hexagonal BaAl3 [P63/mmc] was studied in r²SCAN, where its field gradient Vzz (Ba) equals -2.62 ×10²¹ V/m², its field gradient's asymmetry (Ba) equals 0.00, its quadrupole coupling size (Ba) equals 15.0 MHz, its highest NQR line (Ba) equals 7.48 MHz, its field gradient Vzz (Al) equals 0.47 ×10²¹ V/m² and its field gradient's asymmetry (Al) equals 0.42.

monoclinic Co2VSe4 [C2/m] was studied in r²SCAN, where its mean Bader charge (Co) equals 0.56 e, its mean Bader charge (V) equals 1.32 e and its mean Bader charge (Se) equals -0.61 e.